Sr2YAgF8 (I4/mmm) by DFT-PBEsol → C33 138.9 GPa, C44 26.91 GPa, ν_VRH 0.335, longitudinal acoustic velocity (polycrystalline average) 4.903 km s⁻¹, S-wave velocity of the polycrystalline material 2.443 km s⁻¹, Debye temperature from elastic constants 331.1 K
CaAuP (I-4m2) by DFT-PBEsol → C33 166.8 GPa, C44 24.67 GPa, ν_VRH 0.348, longitudinal acoustic velocity (polycrystalline average) 4.064 km s⁻¹, S-wave velocity of the polycrystalline material 1.963 km s⁻¹, Debye temperature from elastic constants 239.1 K